Computed values

ZnTi(BO3)2 (P21/c), praseodymium replacing zinc by r2SCAN with HSE06 band edges (remark: further charges may be stable) → 0–0 transition energy for hole capture starting from charge state 0 3.46 eV, reorganization energy for hole capture by the q = 0 defect 0.82 eV, mean phonon energy ħω for hole capture at q = 0 101 meV, classical energy barrier for hole capture by multiphonon emission at charge 0 2.15 eV, luminescence peak if a centre of charge 0 captures a hole radiatively 2.65 eV, luminescence band width at 300 K for capture of a hole by the defect with charge 0 0.69 eV
Hg4Se3S (P-1) by r2SCAN+D3(BJ) → average volume per atom 26.8 Å^3/atom
ordered K0.5Na0.5GaCl4 (R-3) by r2SCAN+rVV10 → E_hull 4 meV per atom, cohesive energy of the solid 3.29 eV per atom, density ρ 2.57 g/cc
Sr3Pd4Al4 (Immm) by r²SCAN → energy width ΔE of the hyperbolic window 0.00 eV, interband ε2 averaged over 800–2500 nm 32
KCu2TaS4 (potassium copper tantalum sulfide) (Ama2) by HSE → calculated direct gap Eg^dir 3.07 eV, calculated band gap including spin-orbit coupling 3.02 eV, calculated minimum direct band gap with spin-orbit coupling 3.05 eV
ordered Hf1.5Ti0.5CN (P-6m2) by SevenNet-l3i5 (machine-learned potential) → formation energy from the elements -1.21 eV per atom
C13H9ClO4 (P21) by r2SCAN+rVV10 → effective hole mass parallel to a 1.3 m_e, hole eff. mass (b direction) 30 m_e
Ti2NP (R3m), lattice parameters set to Ti2NAs values by GGA-PBEsol (remark: doubtful) → intrinsic resistivity at 300 K 25.2 uOhm cm
MgBe2H6 (magnesium beryllium hydride) (P-31m), temperature: 300 by r²SCAN → κph ∥ c (300 K, BTE, r2SCAN) 18.99 W m⁻¹ K⁻¹, lattice thermal conductivity enhancement on isotopic purification at 300 K (r2SCAN) 4.5 %
Cs3Sr2PaTe6 (cesium strontium protactinium telluride) (C2/m) by r2SCAN+rVV10 → E_hull 0.0 meV per atom, cohesive energy of the solid 3.88 eV per atom, density ρ 5.14 g/cc, formation energy with SOC -1.543 eV per atom
GaGeSb (P-3m1), holes in the valence band by r2SCAN + SOC (remark: The undoped crystal's own electrons and holes change the coefficient by 10 μV/K or more up to 10²⁰ per cm³ at 300 K, up to 10²⁰ at 600 K and up to 10²⁰ at 900 K, and the second set's often at heavier doping and lower temperature too. Those values hang on the overlap, and on giving electrons and holes the same relaxation time. r2SCAN can close a real gap) → maximum power factor divided by relaxation time at 300 K 4.5 ×10¹⁰ W/(m K² s), maximum power factor divided by relaxation time at 600 K 16 ×10¹⁰ W/(m K² s), maximum power factor divided by relaxation time at 900 K 32 ×10¹⁰ W/(m K² s)
Pt3Ga2As (platinum gallium arsenide) (Pnma), (011) slab by r²SCAN → surface energy σ 1.14 J/m²
BeCd2Te3 (Cc) by GGA-PBEsol → avg. NN distance at the Be site (4 neighbors) 2.451 Å
β-Ca2(SO4)2·H2O by HSE → calculated direct gap Eg^dir 7.65 eV, calculated band gap including spin-orbit coupling 7.65 eV
Sc2Rh12Si7 (scandium rhodium silicide) (P-3) by r²SCAN → absorptive part of the interband relative permittivity at 3 eV 11, absorptive part of the interband relative permittivity at 5 eV 8.4
intermetallic LaPd6Zn (P4/mmm) by r²SCAN → La 5d orbital occupancy per atom 2.2, DOS-weighted average of E − EF over occupied La 5d states -2.76 eV, La 4f orbital occupancy per atom 0.3, DOS-weighted average of E − EF over occupied La 4f states -2.18 eV, Pd 4d orbital occupancy per atom 9.4, DOS-weighted average of E − EF over occupied Pd 4d states -2.43 eV
C12H24MgO2 (P-1), negative charge carriers (e⁻) by HSE06 + SOC → maximum power factor divided by relaxation time at 300 K 7.6 ×10¹⁰ W/(m K² s), maximum power factor divided by relaxation time at 600 K 11 ×10¹⁰ W/(m K² s), maximum power factor divided by relaxation time at 900 K 12 ×10¹⁰ W/(m K² s)
Ba2SnAs2 (barium tin arsenide) (P21/c) by r2SCAN+rVV10 → G-modulus 21.5 GPa, Young's modulus 53.9 GPa, Poisson's ratio 0.25, density ρ 5.44 g/cc, bulk modulus B 36.4 GPa, universal elastic anisotropy (AU) 1.2
Sn2SbSe (P4/mmm) by r2SCAN+rVV10 → 400–700 nm absorption cross section per volume of a sphere in water in the small-particle limit 9.5 μm²/μm³, 700–1350 nm absorption cross section per volume of a sphere in water in the small-particle limit 2.6 μm²/μm³
Bi2MgSe4 (bismuth magnesium selenide) (R-3m), lead replacing bismuth, at the chemical potential limit most favorable to the defect by r2SCAN+rVV10 with HSE06 band edges → ΔEf(q = 0) with the Fermi energy at the VBM 0.58 eV, ΔEf(q = -1) with the Fermi energy at the VBM 0.59 eV
Ba6PtAu2Zn (R3) by r²SCAN → Ba-5d N(EF) per eV per Ba atom 0.66, Pt-5d N(EF) per eV per Pt atom 0.051, Au-5d N(EF) per eV per Au atom 0.019, Zn-3d N(EF) per eV per Zn atom 0.002
α-GeS, gallium replacing germanium, at the chemical potential limit most favorable to the defect by r2SCAN+rVV10 with HSE06 band edges → formation energy with the Fermi level at midgap 0.94 eV
C14H8N2O6U (P-1) by r2SCAN+rVV10 → layer height h from lowest to highest nucleus 3.33 Å, repeat distance per layer in the bulk 4.31 Å, shortest interatomic distance between layers 2.28 Å
La4CoSnSb (lanthanum cobalt tin antimonide) (Cmcm) by r²SCAN → Sb 5p orbital occupancy per atom 3.9, DOS-weighted average of E − EF over occupied Sb 5p states -2.41 eV